Computed values

Crystal & Symmetry & Method & Result \\
\hline
K2SbF5 (potassium pentafluoroantimonate(III)) & Cmcm & PBE & unit-cell volume 614.1 Å³; number of atoms in the cell 32 \\
As4O2S2TeSe & Cm & HSE06+D3(BJ) & cell volume 391.7 Å³; number of atoms in the cell 20 \\